First-principles data

compound  symmetry  functional  unit cell volume (hexagonal axes) [Å³]  number of formula units Z
Cd3ZnS2Se2  R3m  r2SCAN meta-GGA  612.6  3